Simulation summary

LiInO2 (lithium indium oxide) [I41/amd] by r2SCAN meta-GGA => unit cell volume (16 atoms) 174.4 Å³
Zr3C2N [P-31m] by DFT (PBEsol) => cell volume V (Z = 2) 149.0 Å³
Co2SiGe2 [P-3m1] by HISS => conventional cell volume (5 atoms) 61.50 Å³, volume per atom 12.30 Å³
AgCu3Cl4 [C2/m] by r2SCAN meta-GGA => volume of the unit cell 356.0 Å³, number of atoms in the cell 16